| Crystal | Space group | Theory | Result |
|---|---|---|---|
| tetragonal Pd5ZnSi | P4/mmm | r2SCAN meta-GGA | elastic modulus c11 228 GPa; elastic modulus c12 143 GPa; elastic modulus c13 145 GPa; elastic modulus c33 216 GPa; elastic modulus c44 59.3 GPa; elastic modulus c66 81.7 GPa |
| dolomite-type CaSn(BO3)2 | - | r2SCAN meta-GGA | elastic modulus c11 283 GPa; elastic modulus c12 94.5 GPa; elastic modulus c13 81.7 GPa; elastic modulus c33 146 GPa; elastic modulus c44 53.0 GPa; elastic modulus c14 19.9 GPa |
| tetragonal MgTa4Pt5 | P4/mmm | r2SCAN meta-GGA | elastic modulus c11 441 GPa; elastic modulus c12 96.8 GPa; elastic modulus c13 150 GPa; elastic modulus c33 362 GPa; elastic modulus c44 142 GPa; elastic modulus c66 56.0 GPa |
| monoclinic NiFeNbO4F2 | Pm | r2SCAN+U | elastic modulus c46 -0.1 GPa |
| orthorhombic LaY2Ge4 | Immm | r2SCAN meta-GGA | elastic modulus c11 142 GPa; elastic modulus c12 70.0 GPa; elastic modulus c13 26.2 GPa; elastic modulus c22 136 GPa; elastic modulus c23 36.1 GPa; elastic modulus c33 144 GPa |
| hexagonal Fe6Ge2Si | P-62m | r2SCAN meta-GGA | elastic modulus c11 272 GPa; elastic modulus c12 150 GPa; elastic modulus c13 137 GPa; elastic modulus c33 203 GPa; elastic modulus c44 91.8 GPa |
| monoclinic NaCa2IO6 | P21/c | r2SCAN meta-GGA | elastic modulus c11 167 GPa; elastic modulus c12 60.3 GPa; elastic modulus c13 50.6 GPa; elastic modulus c22 169 GPa; elastic modulus c23 53.1 GPa; elastic modulus c33 136 GPa |
| trigonal La6Ge2VS14 | P3 | r2SCAN meta-GGA | elastic modulus c11 109 GPa; elastic modulus c12 38.0 GPa; elastic modulus c13 46.5 GPa; elastic modulus c33 93.8 GPa; elastic modulus c44 37.4 GPa; elastic modulus c14 -1.2 GPa |
| Y6Cu5Ag | Cmmm | r2SCAN meta-GGA | elastic modulus c44 36.5 GPa; elastic modulus c55 36.6 GPa; elastic modulus c66 34.7 GPa |
| monoclinic C2H13B11KNO | C2/m | r2SCAN+rVV10 | elastic modulus c44 3.3 GPa; elastic modulus c55 8.5 GPa; elastic modulus c66 9.7 GPa; elastic modulus c15 -1.0 GPa; elastic modulus c25 -2.5 GPa; elastic modulus c35 -6.7 GPa |
| Heusler Ru2FeSi | - | r2SCAN meta-GGA | elastic modulus c11 444 GPa; elastic modulus c12 183 GPa; elastic modulus c44 142 GPa |
| cubic Cu3SbF12 | Im-3m | r2SCAN meta-GGA | elastic modulus c11 188 GPa; elastic modulus c12 44.2 GPa; elastic modulus c44 20.2 GPa |
| orthorhombic ScGaO3 | Pnma | r2SCAN meta-GGA | elastic modulus c44 78.1 GPa; elastic modulus c55 91.6 GPa; elastic modulus c66 118 GPa |
| monoclinic Sb3O4F | P21/c | r2SCAN meta-GGA | elastic modulus c46 -3.4 GPa |
| monoclinic C7H11NO7 | P21 | r2SCAN+rVV10 | elastic modulus c44 3.6 GPa; elastic modulus c55 20.0 GPa; elastic modulus c66 8.9 GPa; elastic modulus c15 10.2 GPa; elastic modulus c25 4.8 GPa; elastic modulus c35 9.7 GPa |
| hexagonal BeS | P63mc | r2SCAN meta-GGA | elastic modulus c11 197 GPa; elastic modulus c12 56.3 GPa; elastic modulus c13 38.9 GPa; elastic modulus c33 216 GPa; elastic modulus c44 62.0 GPa |